{"formula": "Al2NbO8Ta", "sg": "Cm", "xc": "DFT (r2SCAN)", "volume of the unit cell (24 atoms) [Å³]": 282.2, "volume per atom [Å³]": 11.76}
{"formula": "Na3O12V5", "sg": "C2/c", "xc": "DFT (r2SCAN)", "volume of the unit cell (Z = 4) [Å³]": 1069}